Simulation summary

compound, symmetry, system, theory, remark, surface energy γ [J/m^2]
Tl2LaBr5, Pnma, (110) face, r2SCAN+rVV10, -, 0.31
Nb4W3Mo4, C2/m, "(110) surface, 8.9 Å film", HSE06, doubtful: it includes the strain energy of another functional's geometry, 3.25
MnHfO3, R3c, (01-15) face, r2SCAN+U, may be polar, 1.62
HgRh2S4, Fd-3m, (110) face, r2SCAN, may be polar, 0.98
K2MnHgCl6, P-1, "(110) face, 7.2 Å thin film", r2SCAN, not the ground state, 0.12
Ac2Au, Pnma, (001) surface, r2SCAN, -, 0.69
Sc6Ti10C15, Im-3m, (100) face, r2SCAN, -, 1.58
HfWSi, P-62m, (30-31) face, r2SCAN, -, 2.63
Li3Sr2NbN4, Pnnm, "(001) face, 2 Li (out of Li2SrN2) termination above SrN2 (out of Li2SrN2) and Li2Sr2Nb2N4", r2SCAN, -, 1.46
D019 Ti3In, -, "(10-11) face, 2 Ti termination above TiIn", r2SCAN, -, 2.05
RhCuZn2, Fm-3m, (111) surface, r2SCAN, -, 1.54
RuPtNi3Al5, P4mm, "(110) face, 6.3 Å thin film", HSE12, doubtful: it includes the strain energy of another functional's geometry, 1.84